Simulation summary

Calculations on a sheet of HfSSe (two layers, parallel, Se over S) with r2SCAN+D3(BJ) yield a bilayer binding energy of 0.211 J m-2.